Within r²SCAN+rVV10, C7H7I2N in Pbcn is found to have a mean Bader charge on carbon atoms of 0.11 e, a mean Bader charge on hydrogen atoms of 0.04 e, a mean Bader charge on nitrogen atoms of -1.32 e and a mean Bader charge on iodine atoms of 0.12 e.
BaSr2Mg2Ga2 in R-3m was studied in r²SCAN, where its mean Bader charge on barium atoms equals 1.17 e, its mean Bader charge on strontium atoms equals 1.18 e, its mean Bader charge on magnesium atoms equals 1.00 e and its mean Bader charge on gallium atoms equals -2.77 e.
Within r²SCAN+rVV10, Ba4RhAuCl2 in P2/m is found to have a mean Bader charge on barium atoms of 1.23 e, a mean Bader charge on rhodium atoms of -1.74 e, a mean Bader charge on gold atoms of -1.38 e and a mean Bader charge on chlorine atoms of -0.90 e.
K2Sc2SnO6 in C2/m was studied in r²SCAN, where its mean Bader charge on potassium atoms equals 0.85 e, its mean Bader charge on scandium atoms equals 2.08 e, its mean Bader charge on tin atoms equals 2.48 e and its mean Bader charge on oxygen atoms equals -1.39 e.
CaIrIn5 in P4/mmm was studied in r²SCAN, where its mean Bader charge on calcium atoms equals 1.29 e, its mean Bader charge on iridium atoms equals -1.37 e and its mean Bader charge on indium atoms equals 0.02 e.
LaNi2Al2 in Fddd was studied in r²SCAN, where its mean Bader charge on lanthanum atoms equals 1.42 e, its mean Bader charge on nickel atoms equals -1.89 e and its mean Bader charge on aluminum atoms equals 1.18 e.
Zr3Zn2Al3 in Cmcm was studied in r²SCAN, where its mean Bader charge on zirconium atoms equals 1.23 e, its mean Bader charge on zinc atoms equals -1.84 e and its mean Bader charge on aluminum atoms equals 0.00 e.
Within r²SCAN, silica in P212121 is found to have a mean Bader charge on silicon atoms of 3.37 e and a mean Bader charge on oxygen atoms of -1.69 e.
Within r²SCAN, Ti5SbP2 in I4/mcm is found to have a mean Bader charge on titanium atoms of 1.10 e, a mean Bader charge on antimony atoms of -1.86 e and a mean Bader charge on phosphorus atoms of -1.81 e.
KPbRhBr6 in P-31c was studied in r²SCAN+rVV10, where its mean Bader charge on potassium atoms equals 0.85 e, its mean Bader charge on lead atoms equals 1.20 e, its mean Bader charge on rhodium atoms equals 0.76 e and its mean Bader charge on bromine atoms equals -0.47 e.
ZrV4W in F-43m was studied in r²SCAN, where its mean Bader charge on zirconium atoms equals 1.29 e, its mean Bader charge on vanadium atoms equals -0.02 e and its mean Bader charge on tungsten atoms equals -1.22 e.
CePt2GeSi in P4/nmm was studied in r²SCAN, where its mean Bader charge on cerium atoms equals 1.64 e, its mean Bader charge on platinum atoms equals -1.39 e, its mean Bader charge on germanium atoms equals 0.25 e and its mean Bader charge on silicon atoms equals 0.88 e.
Within r²SCAN, K2EuNb6F18 in R-3 is found to have a mean Bader charge on potassium atoms of 0.93 e, a mean Bader charge on europium atoms of 1.84 e, a mean Bader charge on niobium atoms of 1.65 e and a mean Bader charge on fluorine atoms of -0.76 e.
Hf6RuAl2 in P-62m was studied in r²SCAN, where its mean Bader charge on hafnium atoms equals 0.84 e, its mean Bader charge on ruthenium atoms equals -2.37 e and its mean Bader charge on aluminum atoms equals -1.33 e.
Within r²SCAN, chromium(III) sulfide in P21/m is found to have a mean Bader charge on chromium atoms of 1.38 e and a mean Bader charge on sulfur atoms of -0.92 e.
Within r²SCAN, Ta2MoSi6 in C222 is found to have a mean Bader charge on tantalum atoms of 0.94 e, a mean Bader charge on molybdenum atoms of 0.28 e and a mean Bader charge on silicon atoms of -0.36 e.
4H-BaMnO2 was studied in r²SCAN+U, where its mean Bader charge on barium atoms equals 1.53 e, its mean Bader charge on manganese atoms equals 1.31 e and its mean Bader charge on oxygen atoms equals -1.42 e.
Within r²SCAN, Hf2CoCuSn2 in P3m1 is found to have a mean Bader charge on hafnium atoms of 1.47 e, a mean Bader charge on cobalt atoms of -0.95 e, a mean Bader charge on copper atoms of -0.72 e and a mean Bader charge on tin atoms of -0.64 e.
CsScP2Se4S3 in C2 was studied in r²SCAN+rVV10, where its mean Bader charge on cesium atoms equals 0.85 e, its mean Bader charge on scandium atoms equals 1.82 e, its mean Bader charge on phosphorus atoms equals 0.99 e, its mean Bader charge on selenium atoms equals -0.56 e and its mean Bader charge on sulfur atoms equals -0.80 e.
Within r²SCAN+U, Pb2ZnCoO6 in R3 is found to have a mean Bader charge on lead atoms of 2.10 e, a mean Bader charge on zinc atoms of 1.36 e, a mean Bader charge on cobalt atoms of 1.41 e and a mean Bader charge on oxygen atoms of -1.16 e.
tin tungstate in Cmmm was studied in r²SCAN, where its mean Bader charge on tin atoms equals 2.58 e, its mean Bader charge on tungsten atoms equals 2.43 e and its mean Bader charge on oxygen atoms equals -1.25 e.
Within r²SCAN, Li2ZnSi in P63/mmc is found to have a mean Bader charge on lithium atoms of 0.86 e, a mean Bader charge on zinc atoms of -0.24 e and a mean Bader charge on silicon atoms of -1.48 e.
Within r²SCAN+rVV10, VWSb in I4/mmm is found to have a mean Bader charge on vanadium atoms of 0.74 e, a mean Bader charge on tungsten atoms of -0.33 e and a mean Bader charge on antimony atoms of -0.41 e.
TaRhZn in P63/mmc was studied in r²SCAN, where its mean Bader charge on tantalum atoms equals 1.06 e, its mean Bader charge on rhodium atoms equals -1.05 e and its mean Bader charge on zinc atoms equals -0.01 e.
Within r²SCAN, Hf4RhN2 in Cmcm is found to have a mean Bader charge on hafnium atoms of 1.59 e, a mean Bader charge on rhodium atoms of -2.39 e and a mean Bader charge on nitrogen atoms of -1.99 e.
Sc4Ru5Al in P4/mmm was studied in r²SCAN, where its mean Bader charge on scandium atoms equals 1.48 e, its mean Bader charge on ruthenium atoms equals -1.54 e and its mean Bader charge on aluminum atoms equals 1.79 e.
CaPt2InSi in P4/nmm was studied in r²SCAN, where its mean Bader charge on calcium atoms equals 1.47 e, its mean Bader charge on platinum atoms equals -1.52 e, its mean Bader charge on indium atoms equals 0.40 e and its mean Bader charge on silicon atoms equals 1.17 e.
Within r²SCAN, Hf3FeRh2GaAl2 in Imm2 is found to have a mean Bader charge on hafnium atoms of 1.55 e, a mean Bader charge on iron atoms of -1.70 e, a mean Bader charge on rhodium atoms of -2.25 e, a mean Bader charge on gallium atoms of -0.43 e and a mean Bader charge on aluminum atoms of 0.99 e.
Within r²SCAN, PuAu2Si2 in I4/mmm is found to have a mean Bader charge on plutonium atoms of 1.47 e, a mean Bader charge on gold atoms of -0.87 e and a mean Bader charge on silicon atoms of 0.14 e.
Within r²SCAN, Sc5MnCo6 in Immm is found to have a mean Bader charge on scandium atoms of 1.41 e, a mean Bader charge on manganese atoms of 0.27 e and a mean Bader charge on cobalt atoms of -1.22 e.
Within r²SCAN, TiMn3Rh4 in P4/mmm is found to have a mean Bader charge on titanium atoms of 1.53 e, a mean Bader charge on manganese atoms of 0.79 e and a mean Bader charge on rhodium atoms of -0.98 e.
Within r²SCAN, K2Ni3S4 in Fddd is found to have a mean Bader charge on potassium atoms of 0.83 e, a mean Bader charge on nickel atoms of 0.47 e and a mean Bader charge on sulfur atoms of -0.76 e.